{"formula": "InAl3Te4", "sg": "P63mc", "xc": "PET-MAD-S 1.6+D3(BJ) (machine-learned potential)", "unit cell volume [Å³]": 515.0, "number of formula units Z": 2}
{"formula": "D019 Fe3Ga", "sg": "P63/mmc", "xc": "PET-OMat-S (machine-learned potential)", "unit cell volume (8 atoms) [Å³]": 97.38}
{"formula": "Cs2Cd5Te6", "sg": "No. 115", "xc": "HSEsol", "unit cell volume [Å³]": 492.2, "number of atoms in the cell": 13, "volume per atom [Å³]": 37.86}
{"formula": "BaTi5O11", "sg": "No. 14", "xc": "DFT-r2SCAN", "unit cell volume [Å³]": 806.5, "number of formula units Z": 4}
{"formula": "RuRh3Al4", "sg": "No. 47", "xc": "optB88-vdW", "unit cell volume (8 atoms) [Å³]": 109.6, "volume per atom [Å³]": 13.70}
{"formula": "P3Cl14Br", "sg": "I4/m", "xc": "DFT-PBEsol", "unit cell volume (Z = 2) [Å³]": 935.5}
{"formula": "chalcopyrite BeSiAs2", "xc": "DFT-r2SCAN", "unit cell volume (16 atoms) [Å³]": 303.0}
{"formula": "LiIO3", "sg": "P63", "xc": "DFT-r2SCAN", "unit cell volume [Å³]": 131.8, "number of formula units Z": 2}
{"formula": "rock-salt AgF", "sg": "No. 225", "xc": "DFT-PBEsol", "unit cell volume [Å³]": 116.3, "number of formula units Z": 4}
{"formula": "BaPbHf2O6", "sg": "No. 8", "xc": "DFT-PBEsol", "remark": "doubtful: it relaxed to a cell whose proportions differ from the given one's by over 8%", "unit cell volume (Z = 2) [Å³]": 287.4}
{"formula": "B2 WMo", "sg": "Pm-3m", "xc": "revPBE", "unit cell volume (2 atoms) [Å³]": 31.98, "volume per atom [Å³]": 15.99}
{"formula": "Cu2PtBr6", "sg": "No. 162", "xc": "r2SCAN+rVV10", "unit cell volume (Z = 1) [Å³]": 203.0}
{"formula": "LuZnPO", "sg": "No. 166", "xc": "DFT-r2SCAN", "unit cell volume (hexagonal axes, 24 atoms) [Å³]": 377.5}
{"formula": "CTe2", "sg": "No. 62", "xc": "rVV10", "unit cell volume (Z = 4) [Å³]": 401.9}
{"formula": "Li6Ag3Ta15O44", "sg": "No. 148", "xc": "DFT-r2SCAN", "unit cell volume (hexagonal axes) [Å³]": 2444, "number of atoms in the cell": 204}
{"formula": "TaPt2Al2Ge", "sg": "I4/mmm", "xc": "DFT-PBEsol", "unit cell volume (24 atoms) [Å³]": 362.5}
{"formula": "CdSc2Ag", "sg": "No. 123", "xc": "MS2", "unit cell volume (Z = 1) [Å³]": 82.57, "volume per atom [Å³]": 20.64}
{"formula": "Hg4SiO4", "sg": "I41/a", "xc": "DFT-r2SCAN", "unit cell volume [Å³]": 715.0, "number of atoms in the cell": 36, "volume per atom [Å³]": 19.86}
{"formula": "BaCu2O4", "sg": "No. 88", "xc": "DFT-r2SCAN", "unit cell volume (Z = 4) [Å³]": 371.8}
{"formula": "HfZr3S4Se4", "sg": "No. 156", "xc": "r2SCAN+D3(BJ)", "unit cell volume [Å³]": 287.7, "number of formula units Z": 1}
{"formula": "Ca4BiSe2I", "sg": "I4/mmm", "xc": "DFT-PBEsol", "unit cell volume [Å³]": 466.5, "number of formula units Z": 2, "volume per atom [Å³]": 29.15}
{"formula": "Zr2Cu2Ag2InAl", "sg": "No. 115", "xc": "DFT-PBEsol", "unit cell volume [Å³]": 134.7, "number of atoms in the cell": 8, "volume per atom [Å³]": 16.84}
{"formula": "GaVO4", "sg": "No. 216", "xc": "r2SCAN+D3(BJ)", "unit cell volume [Å³]": 530.9, "number of formula units Z": 4, "volume per atom [Å³]": 22.12}
{"formula": "TiPdGe", "sg": "No. 129", "xc": "PET-OMat-S (machine-learned potential)", "unit cell volume [Å³]": 96.52, "number of formula units Z": 2, "volume per atom [Å³]": 16.09}
{"formula": "Pd5Cu2In", "sg": "P4/mmm", "xc": "DFT-r2SCAN", "unit cell volume [Å³]": 116.9, "number of atoms in the cell": 8, "volume per atom [Å³]": 14.61}
{"formula": "Mg6SSe5", "sg": "No. 12", "xc": "DFT-PBEsol", "unit cell volume (24 atoms) [Å³]": 473.4, "volume per atom [Å³]": 19.73}
{"formula": "Zn2Sn2AsBiSb2", "sg": "C2", "xc": "HISS", "unit cell volume [Å³]": 482.0, "number of atoms in the cell": 16}
{"formula": "jeppeite (K2Ti6O13)", "sg": "C2/m", "xc": "DFT-HSE06", "unit cell volume [Å³]": 530.0, "number of formula units Z": 2}
{"formula": "W2Ti", "sg": "No. 65", "xc": "EAM (force field)", "unit cell volume (Z = 4) [Å³]": 196.4}
{"formula": "PtCu", "sg": "C2", "xc": "PET-OMat-S (machine-learned potential)", "unit cell volume [Å³]": 167.0, "number of atoms in the cell": 12}
{"formula": "CsRbWF6", "sg": "P3m1", "xc": "DFT-PBEsol", "unit cell volume [Å³]": 159.8, "number of atoms in the cell": 9}
{"formula": "FePdB2", "sg": "No. 38", "xc": "DFT-PBE", "unit cell volume (Z = 2) [Å³]": 74.78}